Computed values

compound & symmetry & theory & remark & result \\
\hline
Cs2ReF2I4 & I4/mmm & PBEsol & - & conventional cell volume 679.5 Å³; number of atoms in the cell 18 \\
rhombohedral Sr3Ga3SiGe2H3 & R3 & PBEsol & - & volume of the unit cell (hexagonal axes, 36 atoms) 663.2 Å³ \\
CaHfN2 & R-3m & r2SCAN & - & unit cell volume (hexagonal axes, 12 atoms) 156.0 Å³; volume per atom 13.00 Å³ \\
tetragonal AuCoPd2As2 & P-4m2 & HISS & doubtful & unit cell volume (6 atoms) 98.40 Å³ \\
tetragonal K2TeAt6 & I4/m & HSE06 & - & unit cell volume (Z = 2) 840.0 Å³ \\
orthorhombic Ta4AlC2 & Cmcm & r2SCAN & - & volume of the unit cell 386.1 Å³; number of atoms in the cell 28; volume per atom 13.79 Å³ \\
Mg2Hf2Ti & I4/mmm & HSE06 & - & unit cell volume 215.1 Å³; number of atoms in the cell 10; volume per atom 21.51 Å³ \\
α-ThSi2-type lanthanum disilicide & - & r2SCAN+D3(BJ) & - & cell volume 257.3 Å³; number of atoms in the cell 12 \\
tetragonal YC2 & I4/mmm & r2SCAN & - & unit cell volume (Z = 2) 83.57 Å³ \\
hexagonal Nb3GeO6 & P6322 & optPBE-vdW & - & unit cell volume 270.0 Å³; number of atoms in the cell 20 \\
cubic TiFeNiGa & F-43m & mBEEF & not the ground state & volume of the unit cell 197.4 Å³; number of atoms in the cell 16 \\
BeTe & P42/mnm & r2SCAN & - & cell volume (8 atoms) 190.1 Å³ \\
BaBe2N2 & I4/mcm & r2SCAN & - & cell volume V 268.8 Å³; number of formula units Z 4 \\
kieserite-type H2CoSeO5 & - & PBE & - & unit cell volume 400.6 Å³; number of atoms in the cell 36 \\
cubic NaAu3VTe4 & P-43m & SevenNet-0 (machine-learned potential) & - & unit-cell volume 287.9 Å³; number of formula units Z 1; volume per atom 31.99 Å³ \\
hexagonal lutetium bismuthide & P63/mmc & r2SCAN+rVV10 & - & conventional cell volume 120.0 Å³; number of formula units Z 2 \\